Computed values

Compound, Symmetry, Functional, Remark, Magnetic moment per formula unit [μB]
Cs2KO6Os, "Fmm2, #42", r²SCAN, -, 0.00
Bi2Co3In2Pd3, "Pmm2, #25", GGA-PBE, another spin order may be lower, 2.55